Compound  Space group  Case  Theory  Remark  Result  experimental value
CuGa2AsTe2  I-4m2  -  r2SCAN+rVV10+SOC  doubtful: it includes the strain energy of another functional's geometry  formation enthalpy -0.33 eV atom⁻¹  -
TiN  -  under biaxial strain of -2.4% in the (111) plane  DFT (PBEsol)  -  computed band gap 0.00 eV  unstrained TiN (rock-salt (B1), Fm-3m): band gap = 0 eV (a metal, no gap)
Zr2CoPd  No. 12  -  r2SCAN meta-GGA  -  product of resistivity and electron mean free path along the least favourable axis 31.8 ×10⁻¹⁶ Ω m²  -
barium tetragermanate-type BaSi4O9  No. 150  -  r2SCAN, at 300 K with vibrations  -  equilibrium volume at room temperature (r2SCAN + phonons) 11.85 A^3/atom  -
Ni3VTe4  No. 215  -  r2SCAN meta-GGA  -  size of the spin moment per nickel atom with spin-orbit interaction included 0.33 Bohr magnetons; size of the spin moment per vanadium atom with spin-orbit interaction included 1.04 Bohr magnetons; total spin moment M_spin with spin–orbit coupling (SOC) 2.25 μB per formula unit  -
Y4MgCr3O12  No. 2  -  r2SCAN+U  -  G 102 GPa; Young's modulus 259 GPa; Poisson's ratio ν 0.28; density 5.51 g/cc; modulus of hydrostatic compression 192 GPa; universal anisotropic index 0.10  -
Ru5ZnSi4  P4/mmm  -  r2SCAN meta-GGA  -  lightness (L*) 67; colour parameter a* 3; b* -5; CIELAB chroma C* 6  -
HfVRh4Zn2  No. 123  -  r2SCAN meta-GGA  -  volume scaling exponent of the magnetic moment 2.24  -
Li4RhH5  No. 87  -  isotropic Eliashberg theory in PBEsol  -  superconducting transition temperature from isotropic Eliashberg theory 4.4 K  -
BiCrO3  No. 46  -  r2SCAN+U  -  density 8.59 g/cc; E_compound − E_competing phases 24 meV/atom  BiCrO3 (perovskite, C2/c): density = 8.715 g/cm³ (from unit-cell volume)
SnGeSe4  No. 112  neutral antisite Sn on the Ge sublattice, relative to the pure elements, supercell of 24 atoms  SevenNet-0+D3(BJ) (machine-learned potential)  doubtful: it relaxed to a cell whose proportions differ from the given one's by over 8%  E_form -0.11 eV  -
Ni2Co3V3B9N9Cl16  No. 156  -  r2SCAN+rVV10  -  G 28.1 GPa; Young's modulus 71.8 GPa  -
Pr2CoO4  No. 64  -  r2SCAN+U  4f moments left out  net magnetic moment μ 0.00 μ_B/atom  -
KZnP  No. 194  -  r2SCAN meta-GGA  -  vibrational Helmholtz free energy at 50 K 31 meV/atom; vibrational Helmholtz free energy at 100 K 27 meV/atom; vibrational Helmholtz free energy at 200 K 8 meV/atom; vibrational Helmholtz free energy at 298 K -22 meV/atom; vibrational Helmholtz free energy at 600 K -158 meV/atom; vibrational Helmholtz free energy at 1000 K -397 meV/atom  -
MoN2F4  No. 2  -  r2SCAN+U+rVV10 and HSE06  -  high-frequency dielectric constant 2.17; refraction index 1.47; linear birefringence 0.198; reflectivity below the band gap 0.036; electronic dipole polarizability 7.32 Å³ per formula unit; maximum polar-mode LO frequency ω_LO 738 cm-1  -
BaAg2Sn  No. 166  -  r2SCAN meta-GGA  -  volume 28.6 A^3/atom  -
CdZnTe2  No. 8  Cd interstitial  r2SCAN+rVV10 with HSE06 band edges  -  unpaired electron count at charge +2 0.00; unpaired electron count at charge +1 1; unpaired electron count at charge 0 0.00  -
Ba8Hf3Zr5O24  No. 166  -  r2SCAN meta-GGA  without LO-TO splitting  highest Γ-point phonon frequency 806 cm-1  -
Ho2Si4CN6  P21/c  -  r2SCAN meta-GGA  -  elastic stiffness C44 110 GPa; elastic stiffness C55 124 GPa; elastic stiffness C66 101 GPa; elastic stiffness C15 -10.6 GPa; elastic stiffness C25 24.5 GPa; elastic stiffness C35 2.6 GPa  -
NaCa2Si3O8(OH)  No. 2  electrons in the conduction band  r2SCAN + SOC  -  Seebeck coefficient S at T = 900 K and doping concentration 1e+18 cm⁻³ -542 μV K⁻¹; Seebeck coefficient S at T = 900 K and doping concentration 1e+19 cm⁻³ -346 μV K⁻¹; Seebeck coefficient S at T = 900 K and doping concentration 1e+20 cm⁻³ -163 μV K⁻¹  -
SrMg3TiN4  No. 88  vanadium-for-Mg substitution, 16f site at (0.02, 0.41, 0.06)  r2SCAN with HSE06 band edges  -  unpaired electron count at charge +3 0.00; unpaired electron count at charge +2 1; unpaired electron count at charge +1 2; unpaired electron count at charge 0 3; unpaired electron count at charge -1 4  -
Rb2TaTe3  No. 2  -  r2SCAN+rVV10  -  E_above_hull 44 meV/atom; cohesive energy (E_coh) 3.78 eV atom⁻¹; density 4.91 g/cc; ΔE_f with SOC -0.863 eV atom⁻¹  -
MoSeTe  Pnnm  sheet, 2 layers  HSE06+D3  -  cleavage energy E_cl 0.36 J/m²  -
Cs2MgZnSTe2  No. 8  -  DFT (PBEsol)  -  static dielectric constant 9.5  -